{"compound": "K₃La₃PuO₈", "space_group": "R3̄m", "method": "r²SCAN", "net spin moment [μ_B/atom]": 0.3}
{"compound": "Fr₂PuF₆", "space_group": "P3̄m1", "method": "r2SCAN+U", "net spin moment [μ_B/atom]": 0.4}